Computed values

HgZn2S3 (P63mc) was studied in Stillinger-Weber (force field), where its unit cell volume (12 atoms) equals 257.6 Å³.

Within PBE, In₃PAs₂ (P3m1) is found to have a unit cell volume of 171.3 Å³ and a number of formula units Z of 1.